r2SCAN run on Hf3GeO8 (I-42m, #121) finished: maximum thickness-extensional electromechanical coupling k_t² = 8.9 %, highest longitudinal piezoelectric charge constant = 65.0 pC/N, e_33,max = 2.35 C/m², maximum effective transverse piezoelectric coefficient e31,f = 6.23 C/m², maximum longitudinal piezoelectric voltage coefficient = 149.1 mV m/N, largest ratio of the squared effective piezoelectric coefficient e31,f to the absolute permittivity = 105.3 GPa